Calculated properties

Task: estimate the r²SCAN result for an arsenic-for-selenium substitution (As_Se) in ordered PdSe₀.₅S₁.₅ (space group P2₁) (1 out of 4) (remark: doubtful: it includes the strain energy of another functional's geometry).
Answer: substitution energy 0.26 eV

Q: What does SevenNet-0 (machine-learned potential) give for Mg substituting for Ti (3-fold site) in Ti3ZnC2 (space group P63/mmc) (1 in 24)?
A: The substitution energy is 2.10 eV.

Q: What does PBEsol give for P substituting for O (site 2 of 3) in CaMg3C4O12 (space group R32) (1 in 24)?
A: The substitution energy is 6.86 eV.

Task: estimate the r²SCAN result for an indium-for-germanium substitution (In_Ge) in Hf₂PdGe₂ (space group P4/mbm) (1 out of 12).
Answer: substitution energy 1.43 eV

Q: What does PBEsol give for a gold-for-nickel substitution (Au_Ni) (site 1 of 3) in Ni₃Cu (space group Pmm2) (1 out of 24)?
A: The substitution energy is 0.33 eV.

Task: estimate the r²SCAN+D3(BJ) result for a germanium-for-aluminum substitution (Ge_Al) (site 2 of 4) in ordered AlTe₀.₅Se₀.₅ (space group P3m1) (1 out of 16) (remark: doubtful).
Answer: substitution energy 1.86 eV

Q: What does LDA give for a lithium-for-gallium substitution (Li_Ga) in chalcopyrite CuGaTe₂ (1 out of 8) (remark: doubtful: it includes the strain energy of another functional's geometry)?
A: The substitution energy is -0.21 eV.

Q: What does MACE-MPA-0 (machine-learned potential) give for Sc substituting for Cu in 2H-CuAlO2 (space group P63/mmc) (1 in 8)?
A: The substitution energy is -1.58 eV.

Task: estimate the r²SCAN+rVV10 result for Lu substituting for Cr in C11b Cr2Al (space group I4/mmm) (1 in 18).
Answer: substitution energy 2.37 eV

Q: What does optB86b-vdW give for a selenium-for-carbon substitution (Se_C) (4-fold site) in Al₈C₃N₄ (space group R3̄m) (1 out of 12) (remark: doubtful: it includes the strain energy of another functional's geometry)?
A: The substitution energy is 1.26 eV.

Task: estimate the SevenNet-l3i5 (machine-learned potential) result for a fluorine-for-sulfur substitution (F_S) in NbS (space group P3̄m1) (1 out of 18).
Answer: substitution energy -0.95 eV

Task: estimate the LDA result for an antimony-for-phosphorus substitution (Sb_P) in TiP₂O₆F₂ (space group P3̄) (1 out of 6) (remark: doubtful: it includes the strain energy of another functional's geometry).
Answer: substitution energy 4.87 eV

Q: What does r²SCAN give for a sodium-for-iridium substitution (Na_Ir) in IrO₂ (space group P4₂/mnm) (1 out of 8)?
A: The substitution energy is 0.22 eV.

Q: What does PBEsol give for a selenium-for-phosphorus substitution (Se_P) in SrPd₃P (space group Pm) (1 out of 6)?
A: The substitution energy is 0.81 eV.

Q: What does r²SCAN give for a manganese-for-scandium substitution (Mn_Sc) (site 2 of 2) in Y₂Sc₂GaN₅ (space group R3m) (1 out of 6)?
A: The substitution energy is 3.97 eV.

Task: estimate the PBEsol result for P substituting for As (3-fold site) in MoNiAs (space group P-62m) (1 in 9).
Answer: substitution energy -1.14 eV

Task: estimate the MACE-MPA-0 (machine-learned potential) result for a rhenium-for-indium substitution (Re_In) in D022 Pd₃In (1 out of 8).
Answer: substitution energy 2.37 eV

Q: What does PET-OMAD-S (machine-learned potential) give for a phosphorus-for-sulfur substitution (P_S) in ordered Cd₀.₂₅Zn₀.₇₅S₀.₅Se₀.₅ (space group P4̄m2) (1 out of 8)?
A: The substitution energy is 1.89 eV.

Q: What does r²SCAN+SOC give for a selenium-for-phosphorus substitution (Se_P) in BaScP₂O₈ (space group P3̄m1) (1 out of 6) (remark: doubtful: it includes the strain energy of another functional's geometry)?
A: The substitution energy is 4.80 eV.

Task: estimate the HSE06 result for an antimony-for-tellurium substitution (Sb_Te) (site 3 of 4) in Cd₂ZnSeTe₂ (space group P3m1) (1 out of 16) (remark: doubtful: it includes the strain energy of another functional's geometry).
Answer: substitution energy 1.76 eV

Task: estimate the PBEsol result for a manganese-for-ruthenium substitution (Mn_Ru) in NaBa₃Ru₂O₉ (space group P6₃/mmc) (1 out of 4) (remark: not the ground state).
Answer: substitution energy -2.07 eV

Task: estimate the MACE-MPA-0 (machine-learned potential) result for a niobium-for-gallium substitution (Nb_Ga) in tetragonal AgGaS₂ (1 out of 8).
Answer: substitution energy 0.30 eV

Task: estimate the r²SCAN+rVV10 result for Te substituting for Cl (next to 6 Cs) in Cs3Ag2Cl3Br2 (space group Fmmm) (1 in 9).
Answer: substitution energy 3.38 eV

Task: estimate the PBEsol result for a carbon-for-oxygen substitution (C_O) (site 1 of 2) in Ta₂VO₆ (space group P4₂/mnm) (1 out of 24) (remark: not the ground state).
Answer: substitution energy 5.44 eV

Task: estimate the r²SCAN result for Hf substituting for Cu in chalcopyrite CuBSe2 (space group I-42d) (1 in 8).
Answer: substitution energy 2.74 eV

Q: What does PBEsol give for a platinum-for-palladium substitution (Pt_Pd) in NbPdSi (space group Pnma) (1 out of 8)?
A: The substitution energy is -0.36 eV.

Task: estimate the PBEsol result for a lead-for-aluminum substitution (Pb_Al) in Sc₄InAlN₆ (space group P2/m) (1 out of 4).
Answer: substitution energy 5.28 eV

Q: What does PET-OMat-S+D3(BJ) (machine-learned potential) give for Ag substituting for Bi in skippenite (Bi2Se2Te) (space group R-3m) (1 in 14)?
A: The substitution energy is 1.29 eV.

Task: estimate the r²SCAN result for a copper-for-zinc substitution (Cu_Zn) (3-fold site) in Sr₂PdZn₅ (space group P2₁/m) (1 out of 20).
Answer: substitution energy 0.47 eV

Q: What does PBEsol give for a tin-for-aluminum substitution (Sn_Al) (site 2 of 4) in Sr₃MgAl₈ (space group R3m) (1 out of 32)?
A: The substitution energy is -0.49 eV.

Q: What does r²SCAN give for an arsenic-for-tin substitution (As_Sn) (next to 2 Ge, 1 Si and 1 Sn) in ordered Sn₀.₃₇₅Ge₀.₃₇₅Si₀.₂₅ (space group Pm) (1 out of 12)?
A: The substitution energy is 0.15 eV.

Task: estimate the r²SCAN result for Na substituting for Sr (10-fold site) in Sr3TiO5 (space group I4/mcm) (1 in 12).
Answer: substitution energy 4.15 eV